Computed values

crystal, space group, system, theory, remark, result
Ni7Li6, R-3m, -, DFT-r2SCAN, -, enthalpy of formation 0.01 eV per atom
K5AmTaP4, Cc, -, r2SCAN+rVV10, -, opposite-spin valence band edge below the VBM 1.10 eV; width of the fully spin-polarized energy window above the CBM 0.07 eV
a-Zn0.44In0.3Ga0.26O1.28, -, -, r2SCAN+rVV10, a learned potential made the glass, "κ_min (Cahill-Pohl, 300 K) 0.95 W/m·K; high-temperature limit of the Cahill-Pohl minimum thermal conductivity 1.1 W/m·K; longitudinal sound speed cL 5.08 km/s; shear wave speed 2.56 km/s"
NiSrSi3, I4mm, -, DFT-r2SCAN, -, enthalpy of formation -0.45 eV per atom
MnMg3Te4, Pmn21, -, r2SCAN+rVV10, -, computed energy gap of the non-polar reference 0.98 eV
Sn3Sc9N2, P-3m1, -, DFT-r2SCAN, -, enthalpy of formation -1.05 eV per atom
HgLi2Br4, I-42m, at a pressure of 1 GPa, DFT (LDA), -, computed Eg 2.19 eV
Sn8Pd3Ca3, C2/m, -, DFT-r2SCAN, -, enthalpy of formation -0.49 eV per atom
junction between GaSb and In0.5625Al0.125Ga0.3125As0.5Sb0.5 on a (001) GaSb substrate, -, -, HSE06 + SOC, -, conduction band lineup (In0.5625Al0.125Ga0.3125As0.5Sb0.5 measured from GaSb) -0.407 eV; valence band lineup (GaSb measured from In0.5625Al0.125Ga0.3125As0.5Sb0.5) 0.277 eV; computed energy gap of GaSb 0.589 eV; computed energy gap of In0.5625Al0.125Ga0.3125As0.5Sb0.5 0.459 eV
Mg12LuLiSe13S, P3m1, "gap: G0W0, wavelength: 589, thickness: 500", "r2SCAN with independent particles and G0W0's gap, at 589 nm", -, sub-direct-gap refractive index n(589 nm) 2.38; Δn at 589 nm (for hν < direct Eg) 0.020
EuICl, Pmmn, -, r2SCAN+rVV10, -, enthalpy of formation -2.22 eV per atom
double perovskite UZnBa2O6, -, -, DFT-r2SCAN, -, enthalpy of formation -3.02 eV per atom
VMgO2 (100) surface, I41/amd, on: cation, r2SCAN+U, -, E_ads(CO) on a metal or metalloid ion -1.29 eV; E_ads(H2O) on a metal or metalloid ion -0.68 eV; cation-site adsorption energy of CO relative to that of H2O -0.62 eV
GaZnIr, P-62m, -, PET-OMat-S (machine-learned potential), -, minimum optical phonon frequency ω_min at the Γ point (imaginary modes negative) 67.08 cm⁻¹
tetragonal Si3Ge (112) [diamond structure (110)]/cubic GaN (110) heterointerface, -, -, r2SCAN+rVV10 with HSE06 band edges, -, valence band lineup (Si3Ge measured from GaN) 2.13 eV; conduction band lineup (Si3Ge measured from GaN) -0.04 eV
CeCaGeO5, C2/c, -, r2SCAN shifted to the HSE06 gap, -, n(589 nm) at 7° from the a axis 1.87; refractive index n along [010] at λ = 589 nm 1.91; principal refractive index at 589 nm (axis nearly normal to the ab plane) 1.97
ZnBeSi2P4, Fmm2, -, DFT-r2SCAN, -, volumetric mass density 2.993 g cm⁻³; mean distance to the closest neighbouring atom 2.208 Å
CoZnLa2O6, R-3, -, r2SCAN+U, -, enthalpy of formation -2.59 eV per atom
LaMgNiFeO6, Pc, -, r2SCAN+U, -, compression modulus 171 GPa
CdBa4Te5, I4/mmm, -, PET-OMat-S (machine-learned potential), -, minimum optical phonon frequency ω_min at the Γ point (imaginary modes negative) -82.98 cm⁻¹
Pb2Hg3S2Te3, Cm, -, MACE-MPA-0 (machine-learned potential), without LO-TO splitting, maximum zone-center phonon frequency (no LO-TO splitting) 249 cm⁻¹
ordered Mg0.5Hg0.5Se, P1, -, r2SCAN+rVV10, -, E above hull 69 meV/atom; cohesive energy (E_coh) 2.79 eV per atom; volumetric mass density 6.06 g cm⁻³; formation energy with SOC -0.800 eV per atom
Ba2InSbO6, Fm-3m, Si on Sb's site, DFT-HSE06, -, charge-state transition level (0/-) referenced to the VBM 1.15 eV; charge-state transition level (0/-) under the CBM 1.47 eV
AlN (130) surface, Pmn21, -, DFT-r2SCAN, -, surface energy γ 2.50 J/m^2
MgPb4Se2S3, Imm2, -, PET-MAD-S 1.6 (machine-learned potential), -, highest Γ-point phonon frequency of the simulation cell 261.8 cm⁻¹
NbCu3SeS3, R3m, -, r2SCAN shifted to the HSE06 gap, -, computed offset of the absorption onset above the band gap 0.59 eV; energy at which direct absorption first reaches 10 per micrometre 3.21 eV; absorption coefficient at 589 nm from direct transitions 0.00 per μm; ideal solar cell efficiency for a 0.5 μm thick absorber with direct absorption only 3.1 %
Rh2RuTa3, Imma, 99Ru Mössbauer spectrum, DFT-r2SCAN, -, isomer shift at Ru nuclei with respect to a metallic Ru absorber 0.07 mm/s; Ru quadrupole interaction eQV_zz 0.03 mm/s; ruthenium electric field gradient (Vzz) 0.33 ×10²¹ V/m²; EFG asymmetry (Ru) 0.97
Lu3P2Se, P-3m1, -, r2SCAN with the coupling to phonons, -, linear specific heat coefficient at the r2SCAN level 3.12 mJ/(mol K²)
VBaTe3, Cmc21, -, r2SCAN+rVV10, -, Fermi-level density of states g(EF) in the presence of SOC 0.36 per eV per atom
B1 CsH, -, -, r2SCAN+rVV10 shifted to the HSE06 gap, -, energy at which direct absorption first reaches 10 per micrometre 3.94 eV; absorption coefficient at 589 nm from direct transitions 0.00 per μm; ideal solar cell efficiency for a 0.5 μm thick absorber with direct absorption only 2.7 %
InMg2AgSe4, Cm, hole-type charge carriers, r2SCAN + SOC, "The undoped crystal's own electrons and holes change the coefficient by 10 μV/K or more up to 10¹⁸ per cm³ at 600 K and up to 10¹⁹ at 900 K, and the second set's often at heavier doping and lower temperature too. Those values, of which some even have their sign reversed, hang on the gap, and on giving electrons and holes the same relaxation time. r2SCAN usually makes a gap too narrow. HSE06 gives these bands a gap of 1.15 eV", Seebeck coefficient α for a doping density of 1e+18/cm³ at 600 K 594 μV K⁻¹; Seebeck coefficient α for a doping density of 1e+19/cm³ at 600 K 453 μV K⁻¹; Seebeck coefficient α for a doping density of 1e+20/cm³ at 600 K 257 μV K⁻¹; Seebeck coefficient α for a doping density of 1e+21/cm³ at 600 K 70 μV K⁻¹
IrCrTa2, P4/mmm, -, PBEsol+DMFT, -, highest long-lived on-site d-electron moment in the paramagnetic (PM) phase 0.043 Bohr magnetons; maximum instantaneous local moment of a d shell 1.735 Bohr magnetons; QP mass enhancement 1.030